Simulation summary

[MS-B86bl] PdAuSn4 in P4/mmm: unit cell volume (Z = 1) = 142.6 Å³, volume per atom = 23.77 Å³
[r2SCAN+rVV10] monoclinic HfTl2I4Br2 in C2/m: unit cell volume = 655.0 Å³, number of atoms in the cell = 18